First-principles data

Formula & Symmetry & Case & Functional & Remark & Result \\
\hline
ordered Mg0.5Hg0.5Te & No. 160 & positive charge carriers (holes) & HSE06 with spin–orbit coupling & - & S (300 K, doping 1e+18 cm⁻³) 376 μV/K; S (300 K, doping 1e+19 cm⁻³) 199 μV/K; S (300 K, doping 1e+20 cm⁻³) 96 μV/K; S (300 K, doping 1e+21 cm⁻³) 25 μV/K \\
NiN2Se2 & No. 12 & positive charge carriers (holes) & r2SCAN with spin–orbit coupling & The undoped crystal's own electrons and holes change the coefficient by 10 μV/K or more up to 10²⁰ per cm³ at 300 K, up to 10²⁰ at 600 K and up to 10²⁰ at 900 K, and the second set's often at heavier doping and lower temperature too. Those values, of which some even have their sign reversed, hang on the gap, and on giving electrons and holes the same relaxation time. r2SCAN usually makes a gap too narrow. HSE06 gives these bands a gap of 0.30 eV & S (300 K, doping 1e+18 cm⁻³) -47 μV/K; S (300 K, doping 1e+19 cm⁻³) -25 μV/K; S (300 K, doping 1e+20 cm⁻³) 73 μV/K; S (300 K, doping 1e+21 cm⁻³) 26 μV/K \\
K2PtC2 & No. 164 & positive charge carriers (holes) & HSE06 with spin–orbit coupling & - & S (300 K, doping 1e+18 cm⁻³) 689 μV/K; S (300 K, doping 1e+19 cm⁻³) 490 μV/K; S (300 K, doping 1e+20 cm⁻³) 292 μV/K; S (300 K, doping 1e+21 cm⁻³) 90 μV/K \\
CaScO(BO3) & Pnma & electrons & r2SCAN with spin–orbit coupling & - & S (300 K, doping 1e+18 cm⁻³) -645 μV/K; S (300 K, doping 1e+19 cm⁻³) -447 μV/K; S (300 K, doping 1e+20 cm⁻³) -254 μV/K; S (300 K, doping 1e+21 cm⁻³) -80 μV/K \\
chalcopyrite CuAlSe2 & I-42d & holes & HSE06 with spin–orbit coupling & - & S (300 K, doping 1e+18 cm⁻³) 480 μV/K; S (300 K, doping 1e+19 cm⁻³) 293 μV/K; S (300 K, doping 1e+20 cm⁻³) 153 μV/K; S (300 K, doping 1e+21 cm⁻³) 68 μV/K \\
AgBO2 & No. 9 & positive charge carriers (holes) & r2SCAN with spin–orbit coupling & - & S (300 K, doping 1e+18 cm⁻³) 577 μV/K; S (300 K, doping 1e+19 cm⁻³) 380 μV/K; S (300 K, doping 1e+20 cm⁻³) 194 μV/K; S (300 K, doping 1e+21 cm⁻³) 46 μV/K \\
MgPtAu2O4 & No. 10 & conduction-band electrons & HSE06 with spin–orbit coupling & - & S (300 K, doping 1e+18 cm⁻³) -521 μV/K; S (300 K, doping 1e+19 cm⁻³) -326 μV/K; S (300 K, doping 1e+20 cm⁻³) -150 μV/K; S (300 K, doping 1e+21 cm⁻³) -49 μV/K \\
Rb3Au7 & No. 65 & conduction-band electrons & r2SCAN with spin–orbit coupling & The undoped crystal's own electrons and holes change the coefficient by 10 μV/K or more up to 10²¹ per cm³ at 300 K, up to 10²¹ at 600 K and up to 10²¹ at 900 K, and the second set's often at heavier doping and lower temperature too. Those values hang on the overlap, and on giving electrons and holes the same relaxation time. r2SCAN can close a real gap. HSE06 gives these bands no gap & S (300 K, doping 1e+18 cm⁻³) -2 μV/K; S (300 K, doping 1e+19 cm⁻³) -2 μV/K; S (300 K, doping 1e+20 cm⁻³) -2 μV/K; S (300 K, doping 1e+21 cm⁻³) 0 μV/K \\
AgAuS & P21/m & holes & HSE06 with spin–orbit coupling & - & S (300 K, doping 1e+18 cm⁻³) 442 μV/K; S (300 K, doping 1e+19 cm⁻³) 252 μV/K; S (300 K, doping 1e+20 cm⁻³) 99 μV/K; S (300 K, doping 1e+21 cm⁻³) 28 μV/K \\
La3SbO7 & No. 63 & conduction-band electrons & r2SCAN with spin–orbit coupling & - & S (300 K, doping 1e+18 cm⁻³) -434 μV/K; S (300 K, doping 1e+19 cm⁻³) -241 μV/K; S (300 K, doping 1e+20 cm⁻³) -86 μV/K; S (300 K, doping 1e+21 cm⁻³) -22 μV/K \\
Y2ZrO5 & No. 62 & positive charge carriers (holes) & HSE06 with spin–orbit coupling & - & S (300 K, doping 1e+18 cm⁻³) 534 μV/K; S (300 K, doping 1e+19 cm⁻³) 340 μV/K; S (300 K, doping 1e+20 cm⁻³) 175 μV/K; S (300 K, doping 1e+21 cm⁻³) 84 μV/K \\
Sr2OTe & P4/nmm & holes & r2SCAN with spin–orbit coupling & - & S (300 K, doping 1e+18 cm⁻³) 524 μV/K; S (300 K, doping 1e+19 cm⁻³) 331 μV/K; S (300 K, doping 1e+20 cm⁻³) 166 μV/K; S (300 K, doping 1e+21 cm⁻³) 48 μV/K \\
Ta9VO25 & No. 82 & conduction-band electrons & r2SCAN with spin–orbit coupling & - & S (300 K, doping 1e+18 cm⁻³) -617 μV/K; S (300 K, doping 1e+19 cm⁻³) -418 μV/K; S (300 K, doping 1e+20 cm⁻³) -218 μV/K; S (300 K, doping 1e+21 cm⁻³) -20 μV/K \\
ordered Cd0.5Zn0.5Se0.5S0.5 & No. 156 & conduction-band electrons & HSE06 with spin–orbit coupling & - & S (300 K, doping 1e+18 cm⁻³) -259 μV/K; S (300 K, doping 1e+19 cm⁻³) -98 μV/K; S (300 K, doping 1e+20 cm⁻³) -26 μV/K \\
ordered Hg0.5Cd0.5Te & No. 122 & positive charge carriers (holes) & HSE06 with spin–orbit coupling & - & S (300 K, doping 1e+18 cm⁻³) 443 μV/K; S (300 K, doping 1e+19 cm⁻³) 250 μV/K; S (300 K, doping 1e+20 cm⁻³) 92 μV/K; S (300 K, doping 1e+21 cm⁻³) 27 μV/K \\
ordered Ba3As0.5P1.5 & No. 146 & conduction-band electrons & r2SCAN with spin–orbit coupling & - & S (300 K, doping 1e+18 cm⁻³) -342 μV/K; S (300 K, doping 1e+19 cm⁻³) -160 μV/K; S (300 K, doping 1e+20 cm⁻³) -46 μV/K \\
Bi2OSe2 & No. 36 & conduction-band electrons & r2SCAN with spin–orbit coupling & The undoped crystal's own electrons and holes change the coefficient by 10 μV/K or more up to 10¹⁸ per cm³ at 900 K, and the second set's often at heavier doping and lower temperature too. Those values hang on the gap, and on giving electrons and holes the same relaxation time. r2SCAN usually makes a gap too narrow. HSE06 gives these bands a gap of 0.79 eV & S (300 K, doping 1e+18 cm⁻³) -313 μV/K; S (300 K, doping 1e+19 cm⁻³) -138 μV/K; S (300 K, doping 1e+20 cm⁻³) -42 μV/K \\
Te4O9 & No. 148 & conduction-band electrons & r2SCAN with spin–orbit coupling & - & S (300 K, doping 1e+18 cm⁻³) -516 μV/K; S (300 K, doping 1e+19 cm⁻³) -320 μV/K; S (300 K, doping 1e+20 cm⁻³) -141 μV/K; S (300 K, doping 1e+21 cm⁻³) -37 μV/K \\
AgZn2AlSe4 & No. 121 & conduction-band electrons & r2SCAN with spin–orbit coupling & - & S (300 K, doping 1e+18 cm⁻³) -248 μV/K; S (300 K, doping 1e+19 cm⁻³) -91 μV/K; S (300 K, doping 1e+20 cm⁻³) -24 μV/K \\
MgZnSe2 & Cm & electrons & HSE06 with spin–orbit coupling & - & S (300 K, doping 1e+18 cm⁻³) -271 μV/K; S (300 K, doping 1e+19 cm⁻³) -105 μV/K; S (300 K, doping 1e+20 cm⁻³) -27 μV/K \\
Bi4V2O11 & Cm & holes & HSE06 with spin–orbit coupling & - & S (300 K, doping 1e+18 cm⁻³) 648 μV/K; S (300 K, doping 1e+19 cm⁻³) 450 μV/K; S (300 K, doping 1e+20 cm⁻³) 256 μV/K; S (300 K, doping 1e+21 cm⁻³) 100 μV/K \\
ordered ZnTe0.8S0.2 & No. 44 & conduction-band electrons & r2SCAN with spin–orbit coupling & - & S (300 K, doping 1e+18 cm⁻³) -249 μV/K; S (300 K, doping 1e+19 cm⁻³) -92 μV/K; S (300 K, doping 1e+20 cm⁻³) -29 μV/K \\
Y4Te3Se4 & No. 12 & conduction-band electrons & r2SCAN with spin–orbit coupling & - & S (300 K, doping 1e+18 cm⁻³) -591 μV/K; S (300 K, doping 1e+19 cm⁻³) -397 μV/K; S (300 K, doping 1e+20 cm⁻³) -228 μV/K; S (300 K, doping 1e+21 cm⁻³) -78 μV/K \\
Bi2MgS4 & No. 12 & conduction-band electrons & HSE06 with spin–orbit coupling & - & S (300 K, doping 1e+18 cm⁻³) -552 μV/K; S (300 K, doping 1e+19 cm⁻³) -354 μV/K; S (300 K, doping 1e+20 cm⁻³) -162 μV/K; S (300 K, doping 1e+21 cm⁻³) -10 μV/K \\
cotunnite-type CaF2 & - & conduction-band electrons & r2SCAN with spin–orbit coupling & - & S (300 K, doping 1e+18 cm⁻³) -446 μV/K; S (300 K, doping 1e+19 cm⁻³) -258 μV/K; S (300 K, doping 1e+20 cm⁻³) -128 μV/K; S (300 K, doping 1e+21 cm⁻³) -46 μV/K \\
BaZr2O5 & C2/m & holes & r2SCAN with spin–orbit coupling & - & S (300 K, doping 1e+18 cm⁻³) 659 μV/K; S (300 K, doping 1e+19 cm⁻³) 461 μV/K; S (300 K, doping 1e+20 cm⁻³) 262 μV/K; S (300 K, doping 1e+21 cm⁻³) 73 μV/K \\
WGe2 & No. 62 & positive charge carriers (holes) & r2SCAN with spin–orbit coupling & The undoped crystal's own electrons and holes change the coefficient by 10 μV/K or more up to 10²¹ per cm³ at 300 K, up to 10²¹ at 600 K and up to 10²¹ at 900 K, and the second set's often at heavier doping and lower temperature too. Those values hang on the overlap, and on giving electrons and holes the same relaxation time. HSE06 gives these bands no gap & S (300 K, doping 1e+19 cm⁻³) 8 μV/K; S (300 K, doping 1e+20 cm⁻³) 9 μV/K; S (300 K, doping 1e+21 cm⁻³) 15 μV/K \\
chromatite (CaCrO4) & - & positive charge carriers (holes) & HSE06 with spin–orbit coupling & - & S (300 K, doping 1e+18 cm⁻³) 714 μV/K; S (300 K, doping 1e+19 cm⁻³) 516 μV/K; S (300 K, doping 1e+20 cm⁻³) 320 μV/K; S (300 K, doping 1e+21 cm⁻³) 145 μV/K \\
Y2SnF8 & C2/m & holes & r2SCAN with spin–orbit coupling & - & S (300 K, doping 1e+18 cm⁻³) 658 μV/K; S (300 K, doping 1e+19 cm⁻³) 460 μV/K; S (300 K, doping 1e+20 cm⁻³) 262 μV/K; S (300 K, doping 1e+21 cm⁻³) 79 μV/K \\
CaInNbO5 & No. 15 & conduction-band electrons & HSE06 with spin–orbit coupling & - & S (300 K, doping 1e+18 cm⁻³) -430 μV/K; S (300 K, doping 1e+19 cm⁻³) -238 μV/K; S (300 K, doping 1e+20 cm⁻³) -82 μV/K; S (300 K, doping 1e+21 cm⁻³) -55 μV/K \\
Ca7NbSi2N9 & No. 11 & positive charge carriers (holes) & HSE06 with spin–orbit coupling & - & S (300 K, doping 1e+18 cm⁻³) 611 μV/K; S (300 K, doping 1e+19 cm⁻³) 413 μV/K; S (300 K, doping 1e+20 cm⁻³) 220 μV/K; S (300 K, doping 1e+21 cm⁻³) 71 μV/K \\
C4H7ClN2Na2O4S & No. 74 & positive charge carriers (holes) & r2SCAN with spin–orbit coupling & - & S (300 K, doping 1e+18 cm⁻³) 660 μV/K; S (300 K, doping 1e+19 cm⁻³) 461 μV/K; S (300 K, doping 1e+20 cm⁻³) 263 μV/K; S (300 K, doping 1e+21 cm⁻³) 70 μV/K \\